Crystal; Space group; Theory; Remark; Result
Ba₃AgTeO₆Cl; P2₁/m; r²SCAN; -; "volume of the unit cell (24 atoms) 447.4 Å³; volume per atom 18.64 Å³"
ZnGeN₂; R3m; PET-OMAD-S+D3(BJ) (machine-learned potential); -; "cell volume (hexagonal axes) 135.2 Å³; number of atoms in the cell 12"
ordered Sn₀.₅Ge₀.₅; F4̄3m; r²SCAN+rVV10; -; "unit cell volume 228.1 Å³; number of atoms in the cell 8; volume per atom 28.51 Å³"
HfNb₃S₆Te₂; P3m1; vdW-DF3-opt2; -; conventional cell volume (12 atoms) 259.2 Å³
SrAl₂PbO₆; P4/mmm; GGA-PBEsol; -; unit cell volume (10 atoms) 107.3 Å³
GeHfO₃; Pm3̄m; r²SCAN; -; "volume of the unit cell 67.15 Å³; number of atoms in the cell 5"
K₂CdGeTe₄; I4̄; SevenNet-0+D3(BJ) (machine-learned potential); doubtful: it relaxed to a cell whose proportions differ from the given one's by over 8%; "volume of the unit cell 547.0 Å³; number of formula units Z 2"
TaCu₅; P6̄2m; EAM (force field); -; conventional cell volume (6 atoms) 74.18 Å³